According to r2SCAN, RuCuZn2 (#123) has an E_form of -0.14 eV atom⁻¹.
At the r2SCAN level, ZrTa2Pd9 (#139) shows a Zr 4d partial density of states at the Fermi level per eV per Zr atom of 0.51, a Ta 5d partial density of states at the Fermi level per eV per Ta atom of 0.58 and a Pd 4d partial density of states at the Fermi level per eV per Pd atom of 0.12.
At the r2SCAN+U+rVV10 level, Ba2MnI6 (#14) shows a max. atomic moment of 4.61 μ_B, a volume magnetization μ0M of 0.00 T and an E(lowest non-FM order) − E(FM) of -1 meV per magnetic atom.
According to BEEF-vdW, ScNb2Al (#123) has a density of states within about 0.4 eV of the Fermi energy of 0.899 states/eV per atom.
At the HSE06 + spin-orbit coupling level, conduction-band electrons in chalcostibite-type CuSbSe2 shows a Seebeck coefficient S at T = 300 K and doping concentration 1e+18 cm⁻³ of -571 uV/K, a Seebeck coefficient S at T = 300 K and doping concentration 1e+19 cm⁻³ of -375 uV/K, a Seebeck coefficient S at T = 300 K and doping concentration 1e+20 cm⁻³ of -193 uV/K and a Seebeck coefficient S at T = 300 K and doping concentration 1e+21 cm⁻³ of -65 uV/K.
At the r2SCAN level, AgSn (#99) shows an average volume per atom of 22.0 A^3/atom.
At the r2SCAN level, NdCuMgSe3 (#11) shows a nearest-neighbour bond length d(Cu–Se) of 2.46 Å, a nearest-neighbour bond length d(Mg–Se) of 2.66 Å and a nearest-neighbour bond length d(Nd–Se) of 2.97 Å.
According to HSE06, on the structure from r2SCAN+rVV10, of the electrons alone, at long wavelengths, monoclinic MnSb2S4 (#12) has a birefringence magnitude of 0.551 and an index of refraction of 2.936.
At the r2SCAN+U level, Cr(SO4)F (C2/c) (at 300 K) shows a frequency below which phonons contribute 50% of κL of 74 cm^-1 and a frequency below which phonons contribute 90% of κL of 326 cm^-1.
According to r2SCAN, CaPtAs2 (#10) has an average volume per atom of 21.8 A^3/atom.
According to r2SCAN, a neutral thulium monovacancy in C14 Laves phase TmRe2 (Tm-rich chemical potentials) has an energy of formation of 4.73 eV.
According to r2SCAN, NiRuSe4 (#14) (at a temperature of 300 K) has a κL of 10 W/m·K, a monoisotopic lattice thermal conductivity of 11 W/m·K, a lattice thermal conductivity at a grain size of 100 nm of 7.2 W/m·K, a lattice thermal diffusivity αL of 4.8 mm²/s, an isochoric volumetric heat capacity of 2.15 MJ/(m³ K) and an anharmonic linewidth/frequency (heat-capacity-weighted, %) of 0.35.